Within r2SCAN, the Ca3Ga2O6 (1 0 1) surface [I4/mmm] (GaO-terminated, with O beneath) is found to have an outer atoms move out from slab middle (Ga) of -0.19 Å and an outer atoms move out from slab middle (O) of 0.09 Å.
The (130) surface of AgCuS [Cmcm] was studied in RPBE, where its adsorption energy of O by RPBE equals 2.26 eV, its adsorption energy of CO by RPBE equals -0.45 eV and its adsorption energy of O less that of CO by RPBE equals 2.71 eV.
An interstitial beryllium atom in MgHg2Cd2Se5 [I-4m2] was studied in the study of a defect (r2SCAN+rVV10, against HSE06's band edges), where its defect's formation energy in mid-gap, under the growth that favours it equals 0.98 eV and its interstitial's formation energy in mid-gap, from its element equals -0.40 eV.
Within HSE06, Hf on Ga's site next to Li on Ga's site in β-Ga2O3 [C2/m] is found to have a binding energy (positive if they attract) (Fermi level at the host's own trapped hole's level) of -0.17 eV, a binding energy (positive if they attract) (Fermi level at mid-gap) of 1.17 eV, a binding energy (positive if they attract) (Fermi level at the conduction band's bottom) of 1.17 eV and a binding energy (positive if they attract) (between neutral defects) of 3.55 eV.